Simulation summary

Ca3Ni2Si3 (space group Cmcm) by r2SCAN meta-GGA → optical absorption per unit volume of a small spherical particle in water between 400 and 700 nm 24 μm²/μm³, optical absorption per unit volume of a small spherical particle in water between 700 and 1350 nm 7.7 μm²/μm³
ZrZn2Si (space group P4/mmm) by r2SCAN meta-GGA → maximum ρλ over the transport axes 17.3 ×10⁻¹⁶ Ω m²
MnF4 (space group #64) by r2SCAN+U+rVV10 shifted to the HSE06 gap → index of refraction along a at a wavelength of 589 nm 1.84, n_b(589 nm) 1.95, refractive index n in the crystallographic c direction at λ = 589 nm 1.92
Sn3InPt4Ca2 (space group #115) by r2SCAN meta-GGA → hyperbolic bandwidth 0.00 eV, avg. Im ε_inter for λ from 800 to 2500 nm 38
K2BO2(OH) (space group Pnma) by r2SCAN shifted to the HSE06 gap → optical absorption edge at 1 μm⁻¹ (direct transitions only) 6.08 eV, theoretical blueshift of the absorption onset from the bandgap 0.78 eV, optical absorption edge at 10 μm⁻¹ (direct transitions only) 8.22 eV, 589 nm absorption coefficient due to k-conserving transitions 0.00 per μm, ideal PCE at 0.5 μm absorber thickness (direct transitions only) 0.0 %
IrNi3As3Se5 (space group #1) by OFR2 → theoretical E_g 0.0 eV
Ga3Co6NbTi2 (space group #71) by DFT (PBEsol) → DOS near E_F (about ±0.4 eV) 0.581 states/eV per atom, spin polarization around the Fermi energy 35.65 %, frequency of the highest optical mode at Γ in the computed cell 288.9 1/cm, largest local spin magnetic moment μ_spin 0.742 μ_B, energy relative to the composition-weighted average of TiCo2Ga and NbCo2Ga in their Fm-3m forms 2.923 meV/atom
HgCd3TeSe3 (space group R3m), (01-12) surface by r2SCAN+rVV10 → surface energy 0.4 J m-2